DFT results

MACE-MPA-0 (machine-learned potential) gives ZrIrCuAl in F-43m a cell volume V of 253.1 Å³ and a number of formula units Z of 4.